Simulation summary

Sn3Ge2Pb7 [P3m1] was studied in PET-OMat-S (machine-learned potential), where its volume equals 38.4 Å³/atom.
Within r2SCAN+rVV10 with HSE06 band edges, a H interstitial defect (H_i) in tetragonal AlCuBr4 [P-42c] (in the growth that favours it most) is found to have a formation energy with Fermi level at valence band top (charge +1) of 0.96 eV, a formation energy with Fermi level at valence band top (charge 0) of 2.00 eV and a formation energy with Fermi level at valence band top (charge -1) of 3.89 eV.